DFT results

## Hf3Pd on amorphous HfO2
r2SCAN with HSE06 band edges results
remark: a learned potential made the glass; doubtful
barrier height Φ_Bp: 4.357 eV

## Ba2Ag2TeSF2 in P4mm, electrons
r2SCAN with spin–orbit coupling results
S (900 K, doping 1e+18 cm⁻³): -515 uV/K
S (900 K, doping 1e+19 cm⁻³): -320 uV/K
S (900 K, doping 1e+20 cm⁻³): -144 uV/K

## tetragonal Sc4Mn3Al16 in P4/mmm
DFT (r2SCAN) results
E_form: -0.33 eV atom⁻¹

## SrMgIn2 in P4/mmm
DFT (r2SCAN) results
ρλ along the worst axis: 29.0 ×10⁻¹⁶ Ω m²